According to PBEsol with the coupling to phonons, with spin-orbit coupling, LuAgPb [F-43m] has a Sommerfeld coefficient with SOC of 1.21 mJ/(mol K²).